Calculated properties

According to r2SCAN, As₂HfSi₂Ta (P4mm, tetragonal) has an orbital-resolved DOS at EF for Hf 5d (eV⁻¹ per Hf atom) of 0.36, an orbital-resolved DOS at EF for Ta 5d (eV⁻¹ per Ta atom) of 0.36, an orbital-resolved DOS at EF for Si 3p (eV⁻¹ per Si atom) of 0.11, an orbital-resolved DOS at EF for As 4s (eV⁻¹ per As atom) of 0.017 and an orbital-resolved DOS at EF for As 4p (eV⁻¹ per As atom) of 0.16.